Calculated properties

V₃B₄ (Immm); phonons alone in r²SCAN, at 300 K; electron MFP at 300 K (r²SCAN, incl. SOC correction if any): 9.8 nm; resistivity due to phonon scattering at 300 K, calculated with the r2SCAN functional and any correction for spin-orbit interaction: 10.17 μΩ cm
Ba₄O₃ (R3̄m); phonons alone in r²SCAN, at 300 K; electron MFP at 300 K (r²SCAN, incl. SOC correction if any): 4.3 nm; ρph(300 K): 82.96 μΩ cm